DFT results

zirconium silicate (ZrSiO4) (C2) by PET-OMAD-S (machine-learned potential) → unit-cell volume (Z = 4) 558.6 Å³
AgCuMnS4Si (I-4) by BEEF-vdW → unit cell volume 328.4 Å³, number of atoms in the cell 16, volume per atom 20.53 Å³
Fe5Ga6Mn (Immm) by DFT (r2SCAN) (remark: not the ground state; doubtful) → cell volume V (Z = 2) 317.9 Å³, volume per atom 13.25 Å³
As3Ga5NP (Imm2) by MACE-MPA-0+D3(BJ) (machine-learned potential) → unit-cell volume 392.8 Å³, number of atoms in the cell 20, volume per atom 19.64 Å³
HfN4UZr2 (R3m) by DFT (r2SCAN) → unit cell volume (hexagonal axes, 24 atoms) 301.4 Å³, volume per atom 12.56 Å³
B8CrV11 (P2/m) by DFT-PBE → unit cell volume 196.2 Å³, number of atoms in the cell 20
full-Heusler LiRh2Si by MS1 → conventional cell volume (Z = 4) 187.7 Å³
MoP2 (P63/mmc) by DFT-PBEsol → cell volume V (12 atoms) 177.3 Å³
Ca4MgTe5 (R-3m) by DFT-PBEsol → conventional cell volume (hexagonal axes, Z = 3) 900.9 Å³
Ag2Cu2O3 (I41/amd) by DFT (r2SCAN) → unit-cell volume (28 atoms) 369.3 Å³, volume per atom 13.19 Å³
SeTeW (C2/m) by rVV10 → volume of the conventional unit cell 295.2 Å³, number of atoms in the cell 12
KBi2CuS4 (P2/m) by DFT-PBEsol → unit-cell volume (Z = 2) 386.2 Å³, volume per atom 24.14 Å³
BCa2N5 (P2/m) by DFT (r2SCAN) → volume of the unit cell 117.6 Å³, number of atoms in the cell 8
BaMgSeTe (Pm) by DFT (LDA) → cell volume V (Z = 2) 234.6 Å³
Au2SbSn (R-3m) by HSE12s → unit cell volume (hexagonal axes) 277.3 Å³, number of formula units Z 3, volume per atom 23.11 Å³
S4SnTi (I-4) by DFT-PBEsol → cell volume 305.2 Å³, number of formula units Z 2, volume per atom 25.43 Å³
lithium fluoride (LiF) by DFT (r2SCAN) → cell volume V 63.44 Å³, number of atoms in the cell 8
Cd5PbSe4Te2 (P3m1) by SG4 → volume of the unit cell 382.1 Å³, number of formula units Z 1, volume per atom 31.84 Å³
YSc2AlN4 (P4mm) by MACE-MPA-0 (machine-learned potential) → volume of the conventional unit cell (Z = 1) 96.15 Å³
ClHNa2 (R-3m) by MACE-MPA-0 (machine-learned potential) → volume of the conventional unit cell (hexagonal axes) 221.3 Å³, number of atoms in the cell 12
Cs2CdCr4O14·2H2O (P-1) by DFT (r2SCAN) → unit cell volume (Z = 1) 422.8 Å³, volume per atom 15.66 Å³
Ag2BaO3SeSi (Cmm2) by DFT-PBEsol → unit cell volume 559.2 Å³, number of formula units Z 4, volume per atom 17.47 Å³
ClH2I2O (C2) by r2SCAN+D4 → volume of the unit cell (24 atoms) 564.5 Å³, volume per atom 23.52 Å³
CaLaSbTe (R3m) by DFT-PBEsol → cell volume V (hexagonal axes, 12 atoms) 393.4 Å³